At the PET-OMAD-S (machine-learned potential) level, Ag2SnSTe2 (P3m1, #156) shows a unit cell volume (Z = 1) of 139.7 Å³. At the r²SCAN+rVV10 level, barium zirconium nitride (BaZrN2) (P4/nmm, #129) shows a unit cell volume (8 atoms) of 144.6 Å³.